[r2SCAN+rVV10] cubic HfRu(110)/δ-NbN(100) junction: ideal work of separation = 3.28 J/m², shortest interatomic distance across the interface = 2.39 angstrom, ΔΦ (HfRu relative to NbN) = 1.20 eV